Compound	Symmetry	Theory	Remark	Bulk over shear modulus	Longitudinal sound speed [km/s]	Transverse sound speed [km/s]	Mean sound speed [km/s]	Debye temperature [K]	Minimum lattice thermal conductivity [W/(m K)]
Mg2PtGaO6	R3, No. 146	r²SCAN	-	2.30	6.73	3.53	3.94	541	1.6
Mg3ScS4	Cmmm, No. 65	r²SCAN	metallic, and in good metals electrons carry most of the heat	1.50	7.09	4.22	4.67	532	1.3
Y3PdSn3	C2/m, No. 12	r²SCAN	metallic, and in good metals electrons carry most of the heat	1.94	4.41	2.44	2.72	275	0.60
Li2SrThF8	I-4, No. 82	r²SCAN	-	2.64	4.54	2.28	2.55	319	0.89
Ti2Rh3Cu	P-3m1	r²SCAN	metallic, and in good metals electrons carry most of the heat	3.08	5.74	2.73	3.07	380	1.1
YScNb2Ge2	P4mm, No. 99	r²SCAN	metallic, and in good metals electrons carry most of the heat	2.19	5.32	2.83	3.17	346	0.82
Ca3P	P21/m	r2SCAN+rVV10	metallic, and in good metals electrons carry most of the heat	1.61	5.05	2.95	3.27	304	0.59
LaY2Pd2AgIn3	Amm2	r²SCAN	metallic, and in good metals electrons carry most of the heat	2.53	4.02	2.05	2.29	240	0.56
V2Ga3	P4/m	r²SCAN	metallic, and in good metals electrons carry most of the heat	1.55	5.63	3.32	3.68	451	1.2
Ti4Mo3	C2/m	r²SCAN	metallic, and in good metals electrons carry most of the heat	3.37	5.74	2.65	2.98	352	0.96
Li4Be3(PO4)3Cl	P-43n	r²SCAN	-	1.55	7.50	4.42	4.90	652	1.8
florenskyite (TiFeP)	-	r²SCAN	metallic, and in good metals electrons carry most of the heat	1.51	7.30	4.33	4.80	614	1.6
Sr3Ge2N2	P21/m	r²SCAN	metallic, and in good metals electrons carry most of the heat	1.66	4.63	2.67	2.97	314	0.70
beta-gallium(III) selenide	-	r²SCAN	-	1.49	3.64	2.16	2.40	243	0.52
Y4N2S3	C2/m, No. 12	r²SCAN	-	1.77	5.96	3.38	3.76	404	0.92
Ag2Zn3	I4/mmm, No. 139	r²SCAN	metallic, and in good metals electrons carry most of the heat	4.31	3.89	1.64	1.85	222	0.65
LaAuSnS	R-3m, No. 166	r2SCAN+rVV10	metallic, and in good metals electrons carry most of the heat	4.75	3.39	1.38	1.56	155	0.38
Nb6Mo5Mn	Immm	r²SCAN	metallic, and in good metals electrons carry most of the heat	2.44	5.70	2.93	3.28	384	0.99
CrNi2Cu	P4/mmm	r²SCAN	metallic, and in good metals electrons carry most of the heat	1.95	5.91	3.26	3.64	484	1.4
Pt2CuGa	I4/mmm, No. 139	r²SCAN	metallic, and in good metals electrons carry most of the heat	3.16	4.42	2.09	2.35	291	0.83
Ta6Nb5	C2/m	r²SCAN	metallic, and in good metals electrons carry most of the heat	3.77	4.45	1.97	2.22	252	0.68
Sc3Zr2Bi3	P63/mcm, No. 193	r²SCAN	metallic, and in good metals electrons carry most of the heat	2.12	4.09	2.20	2.46	253	0.56
C18H18N8NiO2	P-1	r2SCAN+rVV10	-	2.33	3.80	1.98	2.22	310	0.95
La2CoIr	Amm2, No. 38	r²SCAN	metallic, and in good metals electrons carry most of the heat	2.65	3.10	1.55	1.74	179	0.41